Task: estimate the HSE result for Ta12WO33 (C2).
Answer: calculated least direct gap 4.14 eV, calculated band gap with spin-orbit coupling 3.74 eV and calculated least direct gap with spin-orbit coupling 4.12 eV

Task: estimate the HSE result for Ag$_3$Mg$_2$F$_7$ (I4/mmm).
Answer: calculated least direct gap 4.00 eV and calculated band gap with spin-orbit coupling 3.50 eV